orthorhombic Sr2SnO4 (Cmce); AM05; conventional cell volume (Z = 4) 418.5 Å³; volume per atom 14.95 Å³